B2 RhAl [Pm-3m] was studied in RPBE, where its volume of the conventional unit cell equals 27.54 Å³, its number of formula units Z equals 1 and its volume per atom equals 13.77 Å³.

Within SevenNet-l3i5 (machine-learned potential), YScTa [I4mm] is found to have a volume of the conventional unit cell (Z = 2) of 140.9 Å³.